{"compound": "IrZrB₄", "space_group": "Pbam", "method": "DFT-r2SCAN", "EFG Vzz (Zr) [×10²¹ V/m²]": -0.85, "asymmetry parameter of the electric field gradient at Zr": 0.01, "size of the Zr NMR quadrupolar coupling CQ [MHz]": 3.62, "highest Zr NQR frequency [MHz]": 1.09}